## BiCCe3 (Pm-3m)
r2SCAN results
magnetization M: 0.64 μB per atom